First-principles data

monoclinic Ti<sub>2</sub>V<sub>4</sub>Al<sub>3</sub>C<sub>3</sub> [C2/c, #15] by r²SCAN => volume of the unit cell 594.7 Å³, number of atoms in the cell 48
monoclinic CuTaWO<sub>7</sub> [C2/c, #15] by r2SCAN+rVV10 => unit cell volume (80 atoms) 943.2 Å³, volume per atom 11.79 Å³
hexagonal RbMgF<sub>3</sub> [P6<sub>3</sub>/mmc, #194] by PET-OMat-S (machine-learned potential) => unit cell volume 440.2 Å³, number of formula units Z 6
orthorhombic LiAgGeO<sub>2</sub> [Iba2, #45] by r²SCAN => cell volume 538.8 Å³, number of formula units Z 8
PbTiO3 [Amm2] by PW91 => volume of the unit cell 129.8 Å³, number of formula units Z 2
cubic FeSi<sub>2</sub> [Fm-3m, #225] by GGA-PBEsol => volume of the unit cell (Z = 4) 154.0 Å³
Au2BiSe [R-3m] by HSE => unit cell volume (hexagonal axes) 273.7 Å³, number of formula units Z 3
cubic MnRhTe [F-43m, #216] by r²SCAN => cell volume (12 atoms) 231.2 Å³